[PET-OMat-S (machine-learned potential)] Hf2AlN MAX phase: lowest zone-center optical phonon frequency (negative if imaginary) = 52.92 cm-1
[CHGNet 0.3.0 (machine-learned potential)] V3Nb3Ge2Si [P-62m], at 5 GPa: volume per atom = 14.9 Å3/atom
[r2SCAN] tetragonal Cd2SeS [I-42d], temperature: 300, grain: 50: highest principal lattice thermal conductivity (LTC) at 300 K from an r2SCAN phonon BTE calculation = 7.97 W/(m K), Tr(κL)/3 of the isotopically pure material at 300 K (BTE, r2SCAN functional) = 8.02 W/(m K), four-phonon contribution to the total scattering rate of heat-carrying phonons at 300 K (BTE, r2SCAN) = 36.3 %, phonon mean-free-path at a normalised accumulated thermal conductivity of 0.5 at 300 K (Peierls–Boltzmann equation, r²SCAN) = 223.5 nm, r2SCAN-BTE κl ∥ a at 300 K = 7.80 W/(m K), κ_lat,b (300 K, BTE, r2SCAN) = 7.80 W/(m K)
[r2SCAN + SOC] orthorhombic cobalt arsenide sulfide (CoAsS) [Pca2_1], electrons as charge carriers (remark: The undoped crystal's own electrons and holes change the coefficient by 10 μV/K or more up to 10¹⁹ per cm³ at 900 K, and the second set's often at heavier doping and lower temperature too. Those values hang on the gap, and on giving electrons and holes the same relaxation time. r2SCAN usually makes a gap too narrow. HSE06 gives these bands a gap of 1.73 eV): 300 K Seebeck coefficient when doped to 1e+18 carriers per cubic centimeter = -703 μV K⁻¹, 300 K Seebeck coefficient when doped to 1e+19 carriers per cubic centimeter = -505 μV K⁻¹, 300 K Seebeck coefficient when doped to 1e+20 carriers per cubic centimeter = -310 μV K⁻¹, 300 K Seebeck coefficient when doped to 1e+21 carriers per cubic centimeter = -136 μV K⁻¹
[r2SCAN] rhombohedral TiSn3S5Se3 [R3m]: formation energy from the elements = -0.66 eV per atom
[r2SCAN+rVV10] Pa-3 CoS2(100) on I41/amd YSi2(001): ideal work of separation = 1.33 J/m², shortest interatomic distance across the interface = 2.34 angstrom, work function difference (CoS2 minus YSi2) = 0.35 eV
[HSE06] orthorhombic Co3Al2Ge [Cmmm]: DOS within ~0.2 eV of EF = 0.246 states/eV per atom, spin polarization near the Fermi level = 7.43 %, largest local spin magnetic moment μ_spin = 0.946 μ_B
[HSE06] cubic Bi12SnO20 [I23], tin-on-bismuth antisite defect: (1+/1-) transition level above the valence band = 2.18 eV, (1+/1-) transition level below the conduction band = 1.34 eV
[r2SCAN] Zn5S3Se2 [R3m]: a = 3.885 angstrom, cell parameter along the c axis = 47.72 angstrom
[r2SCAN+U] orthorhombic CsBaCrF6 [Imma]: magnetic moment at the Cr site = 2.39 μ_B
[r2SCAN+rVV10] monoclinic CuPdBr6 [C2/m]: E above hull = 33 meV/atom, E_coh per atom = 2.48 eV per atom, calculated density = 4.96 g/cm³
[AMSET without the carriers' screening of phonons (r2SCAN's bands fitted to HSE06's, with spin-orbit coupling)] CdI2-type nickel(IV) oxide: μp at 600 K from AMSET = 11 cm2/V·s, AMSET-calculated p-type power factor maximized over carrier concentration at 600 K = 33.4 μW/(cm K²), AMSET thermopower at 600 K for 10¹⁹ cm⁻³ hole doping = 592 μV K⁻¹, dimensionless figure of merit at 600 K, optimized over hole concentration, for an assumed phonon thermal conductivity = 1.18, second-best-axis μp at 600 K computed with AMSET = 10 cm2/V·s, hole POP scattering rate at 600 K (undoped crystal) = 42.7 per ps
[r2SCAN+rVV10] Ba4Se3S [Pmmm]: E above hull = 6 meV/atom, E_coh per atom = 4.91 eV per atom, calculated density = 4.82 g/cm³
[r2SCAN+rVV10] CrSnSe4 [C2/m]: normalized first moment of the occupied Se 4p projected density of states about EF = -2.32 eV
[Boltzmann equation in r2SCAN] chalcopyrite CdGeP2 [I-42d]: relative coherence contribution to the lattice thermal conductivity at 300 K (BTE, r2SCAN) = 1.00 %, κL,max/κL,min at 300 K (r2SCAN, BTE) = 1.00, minimum over directions of the lattice thermal conductivity κl at 300 K from r2SCAN Boltzmann transport = 14.09 W/(m K), mean phonon Γ/ω at 300 K (r2SCAN BTE) = 0.70 %, mean κ_lat at T = 300 K obtained by solving the phonon Boltzmann equation with r2SCAN force constants = 14.10 W/(m K); vs lab value: thermal conductivity = 0.11 W/(cm K) (polycrystal, 298.2 K, n-type, stoichiometric)
[r2SCAN] hexagonal Hf6VAs2 [P-62m]: worst-axis resistivity scaling figure of merit ρ0 × λ = 24.6 ×10⁻¹⁶ Ω m²
[derived from diffusion Monte Carlo on cohesion (with LDA's fixed nodes) and from the RPA on formation and cohesion (on r2SCAN's orbitals)] monoclinic CaSb2F8 [C2]: RPA underestimation of the cohesive energy = 0.23 eV per atom
[r2SCAN] orthorhombic Ti3AlO(130) surface [Cmcm], Al termination above 3 Ti: E_vac − EF = 3.91 eV
[r2SCAN+rVV10] PdBr4Cl [P-1]: splitting between the top valence band and the next same-spin band = 0.00 eV
[r2SCAN] CaLaTeSe [P4mm], 2 + 2 superlattice: calculated band gap = 0.00 eV
[r2SCAN+rVV10] face-centered cubic Al(100)/orthorhombic TiP2S6(100) interface: shortest interatomic distance across the interface = 2.26 angstrom, interface dipole = -0.96 eV
[PBEsol] monoclinic CaPd2Sn [C2/m]: volume per atom = 20.5 Å3/atom
[r2SCAN+rVV10 shifted to the HSE06 gap] monoclinic Rb2Na2ThTe4 [C2/m]: refractive index in the long-wavelength limit = 2.35, high-frequency dielectric constant ε∞ = 5.52, optical constant n at 589 nm = 2.65, long-wavelength birefringence = 0.121, optical birefringence at 589 nm = 0.207, photon energy at which the direct absorption coefficient reaches 1 μm⁻¹ = 2.33 eV
[r2SCAN+rVV10] monoclinic La4Bi2AsSe [P2/m]: C11 = 107 GPa, C12 = 33.1 GPa, C13 = 47.5 GPa, C22 = 108 GPa, C23 = 47.6 GPa, C33 = 92.1 GPa